Crystal & Symmetry & Theory & Result \\
\hline
tetragonal As4 Ba1 Co6 & I4/mmm, tetragonal & r²SCAN & shear modulus 65.8 GPa; Young's modulus 167 GPa; Poisson ratio 0.27; density 7.67 g/cm³; hydrostatic bulk modulus 120 GPa; universal anisotropy index 0.19 \\
trigonal Al1 Mn8 Nb2 Ta1 & P3m1, trigonal & r²SCAN & shear modulus 93.4 GPa; Young's modulus 213 GPa; Poisson ratio 0.14; density 8.16 g/cm³; hydrostatic bulk modulus 97.7 GPa; universal anisotropy index 0.07 \\
tetragonal Mn1 Sb1 Ti1 & P4/nmm, tetragonal & r²SCAN & shear modulus 42 GPa; Young's modulus 110 GPa \\
MgTeO3 & Pnma & r²SCAN & shear modulus 63.4 GPa; Young's modulus 155 GPa; Poisson ratio 0.22; density 5.47 g/cm³; hydrostatic bulk modulus 93.6 GPa; universal anisotropy index 0.27 \\